Simulation summary

We ran HSE06 on SrBiS2F (space group P4/nmm, No. 129) and found that its ε_∞ is 9.78, its n is 3.13, its Δn is 1.322, its sub-bandgap reflectance is 0.266 and its high-frequency polarizability α_∞ is 20.1 Å³ per formula unit.

When Ba2SnSe3F2 (space group Pnma, No. 62) is calculated with HSE06, the ε_∞ is 4.60, the n is 2.14, the Δn is 0.141, the sub-bandgap reflectance is 0.132 and the high-frequency polarizability α_∞ is 26.4 Å³ per formula unit.

When Ca3Te2Se (space group Immm) is calculated with HSE06, the ε_∞ is 5.52, the n is 2.35, the Δn is 0.004, the sub-bandgap reflectance is 0.162 and the high-frequency polarizability α_∞ is 25.7 Å³ per formula unit.

When NaBi3S5 (space group P-1) is calculated with HSEsol, the ε_∞ is 9.52, the lowest zone-center optical phonon frequency is 20 cm⁻¹ and the highest Γ-point phonon frequency including LO–TO splitting is 284 cm⁻¹.